DFT results

Q: What does r²SCAN give for Zn$_2$Y$_5$Te [I4/mcm]?
A: The bulk modulus B is 56 GPa.

Task: estimate the r²SCAN result for Al$_4$Sc$_2$Ba$_6$O$_{15}$ [P2/c].
Answer: one-dimensional rms displacement of Ba atoms at 298 K 0.083 Å, one-dimensional rms displacement of Sc atoms at 298 K 0.078 Å, one-dimensional rms displacement of Al atoms at 298 K 0.064 Å and one-dimensional rms displacement of O atoms at 298 K 0.093 Å

Q: What does r²SCAN give for ZrMoAl6 [P4/mmm]?
A: The ε″ (interband, 3 eV) is 26 and the ε″ (interband, 5 eV) is 15.

Q: What does r2SCAN+rVV10 with HSE06 band edges give for a F substitutional on S in Ni$_3$Cs$_2$S$_4$ [P6$_3$/mmc] (site 4f at 1/3 2/3 0.65, in the growth that favours it most)?
A: The formation energy at the VBM for charge state +1 is 0.92 eV, the formation energy at the VBM for charge state 0 is 1.75 eV and the formation energy at the VBM for charge state -1 is 3.72 eV.

Q: What does r²SCAN give for iridium(VI) oxide (IrO$_3$) [R$\bar{3}$c]?
A: The EFG tensor eigenvalue V$_{zz}$ for O is -7.83 ×10²¹ V/m², the EFG asymmetry (O) is 0.91, the abs(C$_Q$) for O is 4.84 MHz and the maximum oxygen nuclear quadrupole resonance (NQR) frequency is 1.30 MHz.

Task: estimate the r²SCAN result for Mg7Se5Te2 [R3m] (+2% uniaxial strain along [11-20], other dimensions held).
Answer: computed bandgap energy 2.13 eV

Task: estimate the r2SCAN+rVV10 result for amorphous Sn80Zr14Zn6 oxide (remark: a learned potential made the glass; this method failed its lab check; its conductivities tend to be low).
Answer: κ$_{AF}$(600 K) 0.972 W m-1 K-1

Task: estimate the r²SCAN result for Zn$_5$CdSSe$_5$ [Pm] (remark: without LO-TO splitting).
Answer: ω$_{max}$(Γ) 298 cm^-1

Task: estimate the GW (G0W0 from r2SCAN) result for MoTaSr$_2$O$_6$ [I4/m].
Answer: computed smallest valence-to-conduction band separation at the same k-point 2.12 eV, computed electronic band gap E$_g$ with SOC included 1.77 eV, quasiparticle weight at the valence band maximum 0.72 and quasiparticle weight at the conduction band minimum 0.76

Q: What does r²SCAN give for a neutral Cu vacancy in Cu12As4S13 [I-43m] (site 12e at 0.22 0 0, Cu-rich)?
A: The formation energy E$_f$ is 0.39 eV.

Task: estimate the r²SCAN result for ZnPt$_4$La [P$\bar{6}$m2].
Answer: reflectance dip wavelength 450 nm and reflectance at the dip 47 %

Q: What does r²SCAN give for Sn$_2$Au$_2$Pd [C2/c]?
A: The cell volume per atom is 19.9 Å³ per atom.